First-principles data

At the r²SCAN level, orthorhombic FrN₂H₅ (space group #62) shows a heat of formation of -0.37 eV/atom.

At the r²SCAN+rVV10 level, monoclinic C₁₄H₁₀Cl₂N₂ (space group #14) shows an electron effective mass m_e* at 30° from a of 4.2 m_e, an electron effective mass along [010] of 5.1 m_e and an electron effective mass at 15° from [101] of 7.9 m_e.

At the r²SCAN level, a disordered solid solution of Al₀.₆₃₁Ga₀.₃₆₉P (space group #216) shows an energy of mixing of 2.6 meV atom⁻¹, an enthalpic interaction parameter of 0.023 eV per shared site, a mass density of 2.99 g/cm3 and a (V − V_Vegard)/V_Vegard of 0.0 %.

According to r²SCAN+rVV10 shifted to the HSE06 gap, monoclinic C₆H₄N₂O₄ (space group #14) has a direct absorption edge (α = 1 μm⁻¹) of 3.51 eV, a calculated absorption edge offset above E_g of 0.02 eV, a direct absorption edge (α = 10 μm⁻¹) of 3.74 eV, an α at 589 nm (direct transitions only) of 0.00 per μm and a theoretical maximum power conversion efficiency of a 0.5 μm thick solar cell from direct absorption of 1.2 %.